Simulation summary

formula, symmetry, case, functional, remark, result, observed
CuAg₃F₈, R-3m, -, r2SCAN meta-GGA, -, shear modulus μ 25.3 GPa; Young's modulus E 69.9 GPa; Poisson's ratio ν 0.38; density 5.90 g/cc; modulus of hydrostatic compression 97.9 GPa; universal anisotropy 1.2, -
Pd3B, Pnma, -, r2SCAN meta-GGA, -, resistivity–mean free path product along the worst axis 19.4 ×10⁻¹⁶ Ω m², -
1T-titanium(IV) sulfide, -, under +4.5% shear between [1-100] and [11-20], HSE06+D3(BJ), doubtful, computed minimum direct band gap 0.927 eV, -
La2Sc2Mg15, R-3m, -, r2SCAN meta-GGA, -, cell volume per atom 25.2 A^3/atom, -
SnMgTl₂Se₄, I-42m, -, r2SCAN+rVV10, -, cell volume per atom 27.5 A^3/atom, -
BaOsO3, Pm-3m, -, r2SCAN meta-GGA, -, average QTAIM charge of Ba 1.59 e; average QTAIM charge of Os 1.98 e; average QTAIM charge of O -1.19 e, -
KSn₄P₃O₁₂, R3c, -, r2SCAN meta-GGA, signs depend on the cell's orientation, r13 (electronic contribution) 0.47 pm/V; r51 (electronic contribution) 0.48 pm/V; r33 (electronic contribution) -0.10 pm/V; r22 (electronic contribution) 0.01 pm/V, -
Cd₂CaCl₆, R3, -, r2SCAN+rVV10, -, main component V_zz of the EFG tensor at Ca 0.32 ×10²¹ V/m²; Ca quadrupolar asymmetry parameter η_Q 0.00; absolute value of the nuclear quadrupole coupling constant of calcium 0.314 MHz; highest nuclear quadrupole resonance frequency of calcium 0.067 MHz, -
AlCdNaCl₆, P312, -, r2SCAN+rVV10, -, main component V_zz of the EFG tensor at Al -0.04 ×10²¹ V/m²; Al quadrupolar asymmetry parameter η_Q 0.00; absolute value of the nuclear quadrupole coupling constant of aluminum 0.143 MHz; highest nuclear quadrupole resonance frequency of aluminum 0.043 MHz; main component V_zz of the EFG tensor at Cl -10.4 ×10²¹ V/m²; Cl quadrupolar asymmetry parameter η_Q 0.77, -
PrNd3, I4/mmm, -, r2SCAN meta-GGA, -, density 6.65 g/cc; decomposition energy (negative if stable) 21 meV per atom; DOS at E_F 1.33 per eV per atom, -
Ag₂SiSTe₂, Cmc2₁, -, PET-OMat-S (machine-learned potential), -, Hill shear modulus 11.75 GPa; aggregate Young's modulus Y (VRH) 32.13 GPa; largest normal-mode wavenumber at the simulation cell's Brillouin-zone center 412.3 cm-1; Hill-averaged Poisson ratio 0.368; polycrystalline longitudinal elastic wave velocity v_l 3.243 km/s; aggregate shear-wave velocity V_S 1.483 km/s, -
HfSi₅Mo₂Ru₄, I4/mmm, -, r2SCAN meta-GGA, -, cell volume per atom 13.6 A^3/atom, -
SnGa₄Ba₄Se₁₂, P-42₁c, -, AM05, -, a-axis lattice constant 13.744 Å; c-axis lattice parameter 6.459 Å, "a = 13.607, c = 6.51 Å (tetragonal)"
Zn₄Cu₄Ca₃, Immm, -, r2SCAN meta-GGA, -, average volume of calcium atoms by Bader partitioning 14.3 Å3; average volume of copper atoms by Bader partitioning 21.4 Å3; average volume of zinc atoms by Bader partitioning 20.3 Å3, -
SnIr₂Ge, Pmmn, -, r2SCAN meta-GGA, -, 450 nm reflectance 48 %; 550 nm reflectance 52 %; 633 nm reflectance 54 %; 650 nm reflectance 55 %, -
tungstic oxide, P6₃cm, -, r2SCAN shifted to the HSE06 gap, -, long-wavelength refractive index 2.16; optical permittivity ε_opt 4.65; refractive index at a wavelength of 589 nm 2.24; Δn(λ → ∞) 0.034; Δn(589 nm) 0.042; Abbe number V_d 18, "WO3 (P21/c): refractive index 2.5 (single crystal, 298 K, mean of principal indices, modified Chaulnes method), electronic permittivity 5 (300 K), size of the birefringence 0.42 (single crystal, 298 K, maximum birefringence, modified Chaulnes method)"
CsMnP, P4/nmm, -, r2SCAN+rVV10, -, incompressibility 25 GPa, -
MnHf₂, P-3m1, -, r2SCAN meta-GGA, -, average spin moment per Mn atom including induced moments 2.01 μ_B, -
PbFCl-type yttrium sulfide fluoride, -, H interstitial defect (Hᵢ), HSE06 hybrid DFT, -, trap level E_t − E_v (1+/0) 2.26 eV; trap depth E_c − E_t (1+/0) 0.02 eV, -
CaCuGa6, P4/mmm, at 5 GPa, DFT (PBEsol), -, cell volume per atom 17.0 A^3/atom, -
MnBiGeO₅, C2/c, "(001) face, terminated by half a plane of Mn, with O beneath", r2SCAN+U, -, surface energy γ 0.90 J/m2, -
CdGaSbSe, R3m, holes, HSE06 with spin–orbit coupling, -, peak thermoelectric power factor per relaxation time at 300 K 2.8 ×10¹⁰ W/(m K² s); peak thermoelectric power factor per relaxation time at 600 K 9.1 ×10¹⁰ W/(m K² s); peak thermoelectric power factor per relaxation time at 900 K 18 ×10¹⁰ W/(m K² s), -
K4CdPu3O12, Im-3m, -, r2SCAN meta-GGA, -, energy above the convex hull 9 meV per atom; cohesive energy of the solid 4.85 eV atom⁻¹; density 6.52 g/cc; DFT+SOC formation energy -2.505 eV atom⁻¹, -
Ni₆PdCo, P-6m2, -, PBEsol+DMFT, -, maximum long-time d-shell magnetic moment in the paramagnetic phase 1.436 μ_B; largest unscreened (instantaneous) d-shell local moment 1.822 μ_B; m*/m_band 2.635, -
YbIr2Si2, I4/mmm, -, r2SCAN meta-GGA, -, mean imaginary dielectric constant ε₂ due to interband transitions at wavelengths of 800 to 2500 nm 30, -
Cs4KTl3Br8, R-3m, -, r2SCAN+rVV10, -, in-plane (ab) hole effective mass 2.3 m_e; effective hole mass along the crystallographic c axis 2.8 m_e, -
corundum (aluminium oxide), -, La–H defect pair (La_Al–Hᵢ), r2SCAN meta-GGA, the host may rearrange around La_Al–H_i(+3), trap level E_t − E_v (3+/2+) -0.51 eV, -
HgNa₄P₂, R-3m, "substitutional Mg impurity at the Na site (Mg_Na), Wyckoff 6c, x = 0, y = 0, z = 0.21, in the chemical potential limit that most favors the defect", r2SCAN+rVV10 with HSE06 band edges, further charges may be stable, defect formation energy at mid-gap 0.92 eV, -
AuTi₂B₂, Cmmm, -, r2SCAN meta-GGA, -, main component V_zz of the EFG tensor at Ti -0.98 ×10²¹ V/m²; Ti quadrupolar asymmetry parameter η_Q 1; absolute value of the nuclear quadrupole coupling constant of titanium 5.84 MHz; highest nuclear quadrupole resonance frequency of titanium 1.12 MHz; main component V_zz of the EFG tensor at B 0.61 ×10²¹ V/m², -
AlPO4, P6222, -, r2SCAN with spin–orbit coupling, -, spin splitting of the valence band 12 meV; conduction-electron spin splitting 0.00 meV, -
AuLaBaSi₃, Fmmm, -, r2SCAN meta-GGA, -, 400–700 nm absorption cross section per volume of a sphere in water in the small-particle limit 13 μm²/μm³; 700–1350 nm absorption cross section per volume of a sphere in water in the small-particle limit 6.2 μm²/μm³, -
In₃Co₂Mn, Cmmm, -, DFT-LDA, -, net spin moment 0.79 Bohr magnetons per atom, -